Simulation summary

monoclinic yttrium titanium zinc nitride Y₂Ti₄Zn₃N₃ in C2/c, no. 15 by DFT (r2SCAN) => Y 4d electron count per atom (filled states) 2.2, centroid of the occupied Y 4d PDOS (E_F = 0) -2.39 eV, Ti 3d electron count per atom (filled states) 2.7, centroid of the occupied Ti 3d PDOS (E_F = 0) -2.23 eV, Zn 3d electron count per atom (filled states) 9.9, centroid of the occupied Zn 3d PDOS (E_F = 0) -7.00 eV
Mg2Ni2Ga3 in C2/m by DFT (r2SCAN) => Ni 3d electron count per atom (filled states) 9.0, centroid of the occupied Ni 3d PDOS (E_F = 0) -2.11 eV, Ga 4s electron count per atom (filled states) 1.2, centroid of the occupied Ga 4s PDOS (E_F = 0) -6.85 eV, Ga 4p electron count per atom (filled states) 2.7, centroid of the occupied Ga 4p PDOS (E_F = 0) -3.68 eV
Y6CuBi2 in P-62m by r2SCAN+rVV10 => Y 4d electron count per atom (filled states) 2.1, centroid of the occupied Y 4d PDOS (E_F = 0) -1.70 eV, Cu 3d electron count per atom (filled states) 9.6, centroid of the occupied Cu 3d PDOS (E_F = 0) -3.20 eV, Bi 6s electron count per atom (filled states) 1.6, centroid of the occupied Bi 6s PDOS (E_F = 0) -11.51 eV
cubic ScZrNiZn intermetallic in F4̄3m, no. 216 by DFT (r2SCAN) => Sc 3d electron count per atom (filled states) 1.9, centroid of the occupied Sc 3d PDOS (E_F = 0) -2.04 eV, Zr 4d electron count per atom (filled states) 3.5, centroid of the occupied Zr 4d PDOS (E_F = 0) -2.06 eV, Ni 3d electron count per atom (filled states) 8.8, centroid of the occupied Ni 3d PDOS (E_F = 0) -2.21 eV
Mn2ZnC in R3m by DFT (r2SCAN) => Mn 3d electron count per atom (filled states) 5.7, centroid of the occupied Mn 3d PDOS (E_F = 0) -2.75 eV, Zn 3d electron count per atom (filled states) 10, centroid of the occupied Zn 3d PDOS (E_F = 0) -7.26 eV, C 2p electron count per atom (filled states) 3.4, centroid of the occupied C 2p PDOS (E_F = 0) -5.25 eV
hexagonal francium gallium germanide FrGaGe in P6̄m2, no. 187 by DFT (r2SCAN) => Ge 4p electron count per atom (filled states) 3.1, centroid of the occupied Ge 4p PDOS (E_F = 0) -2.31 eV
monoclinic lanthanum terbium chromium oxide LaTb₃Cr₄O₁₂ in Pm, no. 6 by r2SCAN+U => Cr 3d electron count per atom (filled states) 4.1, centre of gravity of the occupied Cr 3d states with respect to the top of the valence band -2.31 eV, O 2p electron count per atom (filled states) 4.9, centre of gravity of the occupied O 2p states with respect to the top of the valence band -3.24 eV
monoclinic C₆H₆ClNO₂S in Cc, no. 9 by r2SCAN+rVV10 => C 2p electron count per atom (filled states) 2.8, centre of gravity of the occupied C 2p states with respect to the top of the valence band -4.16 eV, H 1s electron count per atom (filled states) 0.6, centre of gravity of the occupied H 1s states with respect to the top of the valence band -5.77 eV, O 2p electron count per atom (filled states) 4.8, centre of gravity of the occupied O 2p states with respect to the top of the valence band -3.13 eV
Pd5Pt in Cmmm by DFT (r2SCAN) => Pd 4d electron count per atom (filled states) 9.2, centroid of the occupied Pd 4d PDOS (E_F = 0) -2.67 eV, Pt 5d electron count per atom (filled states) 8.9, centroid of the occupied Pt 5d PDOS (E_F = 0) -2.99 eV
hexagonal titanium platinum antimonide Ti₆PtSb₂ in P6̄2m, no. 189 by DFT (r2SCAN) => Ti 3d electron count per atom (filled states) 3.0, centroid of the occupied Ti 3d PDOS (E_F = 0) -1.53 eV, Pt 5d electron count per atom (filled states) 8.7, centroid of the occupied Pt 5d PDOS (E_F = 0) -4.55 eV, Sb 5s electron count per atom (filled states) 1.5, centroid of the occupied Sb 5s PDOS (E_F = 0) -10.49 eV
tetragonal La₈RuRh₅ intermetallic in I4̄, no. 82 by DFT (r2SCAN) => Rh 4d electron count per atom (filled states) 8.4, centroid of the occupied Rh 4d PDOS (E_F = 0) -2.28 eV
triclinic C₂₄H₃₄N₂O₁₀ in P1̄, no. 2 by r2SCAN+rVV10 => N 2p electron count per atom (filled states) 3.5, centre of gravity of the occupied N 2p states with respect to the top of the valence band -6.94 eV
monoclinic La₃Pt₂Cu₄ intermetallic in C2/m, no. 12 by DFT (r2SCAN) => La 5d electron count per atom (filled states) 2.2, centroid of the occupied La 5d PDOS (E_F = 0) -2.69 eV, La 4f electron count per atom (filled states) 0.2, centroid of the occupied La 4f PDOS (E_F = 0) -2.35 eV, Pt 5d electron count per atom (filled states) 9.1, centroid of the occupied Pt 5d PDOS (E_F = 0) -3.41 eV
tetragonal SrScIn intermetallic in P4/nmm, no. 129 by DFT (r2SCAN) => Sc 3d electron count per atom (filled states) 1.7, centroid of the occupied Sc 3d PDOS (E_F = 0) -1.00 eV, In 5s electron count per atom (filled states) 1.4, centroid of the occupied In 5s PDOS (E_F = 0) -5.33 eV, In 5p electron count per atom (filled states) 3.4, centroid of the occupied In 5p PDOS (E_F = 0) -1.08 eV
Ca3Bi2F in Pnma by r2SCAN+rVV10 => Bi 6s electron count per atom (filled states) 1.8, centroid of the occupied Bi 6s PDOS (E_F = 0) -10.31 eV, Bi 6p electron count per atom (filled states) 4.7, centroid of the occupied Bi 6p PDOS (E_F = 0) -1.65 eV, F 2p electron count per atom (filled states) 5.8, centroid of the occupied F 2p PDOS (E_F = 0) -6.94 eV
orthorhombic CaNi₆In₆ intermetallic in Immm, no. 71 by DFT (r2SCAN) => Ni 3d electron count per atom (filled states) 8.9, centroid of the occupied Ni 3d PDOS (E_F = 0) -1.69 eV, In 5s electron count per atom (filled states) 1.2, centroid of the occupied In 5s PDOS (E_F = 0) -5.86 eV, In 5p electron count per atom (filled states) 2.3, centroid of the occupied In 5p PDOS (E_F = 0) -3.48 eV
monoclinic sodium technetium bromide NaTcBr₅ in C2/c, no. 15 by r2SCAN+rVV10 => Tc 4d electron count per atom (filled states) 5.3, centre of gravity of the occupied Tc 4d states with respect to the top of the valence band -2.94 eV, Br 4p electron count per atom (filled states) 5.3, centre of gravity of the occupied Br 4p states with respect to the top of the valence band -2.15 eV
orthorhombic NbFeRuPt intermetallic in Pmmm, no. 47 by DFT (r2SCAN) => Nb 4d electron count per atom (filled states) 4.2, centroid of the occupied Nb 4d PDOS (E_F = 0) -3.16 eV, Fe 3d electron count per atom (filled states) 6.6, centroid of the occupied Fe 3d PDOS (E_F = 0) -2.84 eV, Ru 4d electron count per atom (filled states) 7.4, centroid of the occupied Ru 4d PDOS (E_F = 0) -2.56 eV
monoclinic Pb₃V₄O₃F₁₉ in Cc, no. 9 by r2SCAN+U => Pb 6s electron count per atom (filled states) 1.9, centre of gravity of the occupied Pb 6s states with respect to the top of the valence band -5.42 eV, Pb 6p electron count per atom (filled states) 0.6, centre of gravity of the occupied Pb 6p states with respect to the top of the valence band -4.85 eV, V 3d electron count per atom (filled states) 2.7, centre of gravity of the occupied V 3d states with respect to the top of the valence band -4.66 eV
orthorhombic BiClF₂ in Cmcm, no. 63 by r2SCAN+rVV10 => F 2p electron count per atom (filled states) 5.6, centre of gravity of the occupied F 2p states with respect to the top of the valence band -3.05 eV
triclinic C₁₄H₁₄Mn₂N₂O₁₆P₂ in P1̄, no. 2 by r2SCAN+rVV10 => C 2p electron count per atom (filled states) 2.2, centre of gravity of the occupied C 2p states with respect to the top of the valence band -6.55 eV, P 3p electron count per atom (filled states) 1.1, centre of gravity of the occupied P 3p states with respect to the top of the valence band -7.58 eV, O 2p electron count per atom (filled states) 4.8, centre of gravity of the occupied O 2p states with respect to the top of the valence band -5.09 eV
monoclinic C₆H₁₄AgClN₂O₄ in P2₁/m, no. 11 by r2SCAN+rVV10 => N 2p electron count per atom (filled states) 4.1, centre of gravity of the occupied N 2p states with respect to the top of the valence band -5.30 eV, H 1s electron count per atom (filled states) 0.6, centre of gravity of the occupied H 1s states with respect to the top of the valence band -5.11 eV, Cl 3p electron count per atom (filled states) 1.4, centre of gravity of the occupied Cl 3p states with respect to the top of the valence band -8.33 eV
orthorhombic KTlAsSe₃ in Pmmn, no. 59 by r2SCAN+rVV10 => K 3p electron count per atom (filled states) 6.0, centroid of the occupied K 3p PDOS (E_F = 0) -13.66 eV, Tl 6s electron count per atom (filled states) 1.9, centroid of the occupied Tl 6s PDOS (E_F = 0) -4.63 eV, Tl 6p electron count per atom (filled states) 1.0, As 4s electron count per atom (filled states) 1.6
triclinic C₂₄H₂₂CuN₄O₁₀S₂ in P1̄, no. 2 by r2SCAN+rVV10 => C 2p electron count per atom (filled states) 2.7, centre of gravity of the occupied C 2p states with respect to the top of the valence band -5.22 eV, O 2p electron count per atom (filled states) 4.9, centre of gravity of the occupied O 2p states with respect to the top of the valence band -3.78 eV, S 3p electron count per atom (filled states) 1.5, centre of gravity of the occupied S 3p states with respect to the top of the valence band -7.05 eV
monoclinic YB₅O₉ in P2₁/c, no. 14 by DFT (r2SCAN) => Y 4d electron count per atom (filled states) 1.0, centre of gravity of the occupied Y 4d states with respect to the top of the valence band -2.86 eV, B 2p electron count per atom (filled states) 1.1, centre of gravity of the occupied B 2p states with respect to the top of the valence band -5.27 eV, O 2p electron count per atom (filled states) 4.9, centre of gravity of the occupied O 2p states with respect to the top of the valence band -3.20 eV
Mg2Pd5InSi2 in P4/mbm by DFT (r2SCAN) => Si 3p electron count per atom (filled states) 3.0, centroid of the occupied Si 3p PDOS (E_F = 0) -4.40 eV
MnPdZnGa in F-43m by DFT (r2SCAN) => Ga 4s electron count per atom (filled states) 1.3, centroid of the occupied Ga 4s PDOS (E_F = 0) -7.45 eV, Ga 4p electron count per atom (filled states) 2.9, centroid of the occupied Ga 4p PDOS (E_F = 0) -3.77 eV
tetragonal scandium iron nickel carbide ScFe₂NiC in P4/mmm, no. 123 by DFT (r2SCAN) => Sc 3d electron count per atom (filled states) 1.9, centroid of the occupied Sc 3d PDOS (E_F = 0) -2.20 eV, Fe 3d electron count per atom (filled states) 6.7, centroid of the occupied Fe 3d PDOS (E_F = 0) -2.37 eV, Ni 3d electron count per atom (filled states) 8.8, centroid of the occupied Ni 3d PDOS (E_F = 0) -2.22 eV
KCmCl4 in P-1 by r2SCAN+rVV10 => K 3p electron count per atom (filled states) 6.0, centre of gravity of the occupied K 3p states with respect to the top of the valence band -11.16 eV, occupation number n_6d per Cm atom 1.7, occupation number n_5f per Cm atom 7.1, center of gravity of occupied Cm 5f states relative to the valence band edge E_v -1.12 eV, Cl 3p electron count per atom (filled states) 5.5
hexagonal CeUH₂Br₄ in P6̄m2, no. 187 by r2SCAN+rVV10 => H 1s electron count per atom (filled states) 1.1, centre of gravity of the occupied H 1s states with respect to the top of the valence band -4.18 eV, Br 4p electron count per atom (filled states) 5.2, centre of gravity of the occupied Br 4p states with respect to the top of the valence band -4.40 eV
Pa(HPO3)2 in P-3m1 by r2SCAN+rVV10 => P 3p electron count per atom (filled states) 1.4, centre of gravity of the occupied P 3p states with respect to the top of the valence band -8.61 eV, O 2p electron count per atom (filled states) 4.8, centre of gravity of the occupied O 2p states with respect to the top of the valence band -6.03 eV
monoclinic lead osmium oxide Pb₂OsO₆ in P2₁/c, no. 14 by DFT (r2SCAN) => O 2p electron count per atom (filled states) 4.8, centroid of the occupied O 2p PDOS (E_F = 0) -3.57 eV